## BaSiN₂ in I4̄2d
DFT-PBEsol results
conventional cell volume (Z = 4): 227.8 Å³

## Fe₂Ca₂Ge₂C in C2/m
PET-OMat-S (machine-learned potential) results
volume of the unit cell (14 atoms): 237.1 Å³
volume per atom: 16.94 Å³

## InRh₆Ir in P4/mmm
r2SCAN+SOC results
unit cell volume: 115.7 Å³
number of formula units Z: 1

## chalcopyrite GaAgTe₂
DFT-PBEsol results
cell volume: 477.2 Å³
number of atoms in the cell: 16

## omeiite (OsAs2) in Pnnm
DFT-PBE results
conventional cell volume: 104.3 Å³
number of atoms in the cell: 6

## EuKSiS₄ in P2₁
DFT-r2SCAN results
cell volume: 361.9 Å³
number of atoms in the cell: 14
volume per atom: 25.85 Å³

## AlLiI₄ in P4̄m2
PET-OMat-S+D3(BJ) (machine-learned potential) results
volume of the conventional unit cell: 198.4 Å³
number of atoms in the cell: 6

## SrN in P-62m
DFT-r2SCAN results
unit cell volume (12 atoms): 209.4 Å³

## TiCu₂Se₂Te in Imm2
DFT-r2SCAN results
unit cell volume (12 atoms): 280.7 Å³
volume per atom: 23.39 Å³

## AgCuBeSiS₄ in I4̄
DFT-r2SCAN results
conventional cell volume: 286.2 Å³
number of formula units Z: 2

## Ir₅CoCr₂ in Amm2
DFT-r2SCAN results
conventional cell volume: 214.7 Å³
number of formula units Z: 2

## normal spinel Mg2SnO4 in Fd-3m
DFT-PBE results
volume of the unit cell (56 atoms): 650.4 Å³
volume per atom: 11.61 Å³

## NaPbF3 in Pnma
DFT-r2SCAN results
unit cell volume: 300.0 Å³
number of atoms in the cell: 20

## HgRa₂SeO₆ in Fm3̄m
AM05+U results
unit-cell volume: 587.9 Å³
number of formula units Z: 4

## NaMg2Zr2N in P-3m1
DFT-r2SCAN results
volume of the unit cell (6 atoms): 126.1 Å³

## cubic SrF₂ in Fm3̄m
DFT-r2SCAN results
unit-cell volume: 194.2 Å³
number of formula units Z: 4